Simulation summary

formula  space group  functional  result
La₃CuGe₃  Imm2  r²SCAN  magnetic moment 0.00 μB/formula unit
KZnP  P6₃/mmc  r2SCAN+rVV10  magnetic moment per formula unit 0.00 μB
MnCo2Ge  Fm-3m  PW91  net moment per formula unit 5.00 μB
ScWOs  Imma  r2SCAN+rVV10  total spin moment 0.00 μB per formula unit